Zr2Ge [#129] by HSE12s -> unit cell volume 120.4 Å³, number of atoms in the cell 6
Zr2Se [#58] by r²SCAN -> unit cell volume (Z = 12) 729.7 Å³, volume per atom 20.27 Å³
PrRe2C2 [Fddd] by r²SCAN -> unit cell volume (Z = 8) 580.8 Å³, volume per atom 14.52 Å³
Lu2InSbO6 [#146] by MACE-MPA-0+D3(BJ) (machine-learned potential) -> unit cell volume (hexagonal axes, Z = 3) 409.2 Å³, volume per atom 13.64 Å³
Zn2PN3 [#36] by LDA -> unit cell volume 242.5 Å³, number of atoms in the cell 24
YScAu2Ge2 [P3m1] by r²SCAN -> unit cell volume (Z = 1) 118.6 Å³, volume per atom 19.76 Å³
LiTaPtCd [#216] by rSCAN -> unit cell volume 253.4 Å³, number of atoms in the cell 16
Tl2Se [#164] by rev-vdW-DF2 -> unit cell volume 98.04 Å³, number of atoms in the cell 3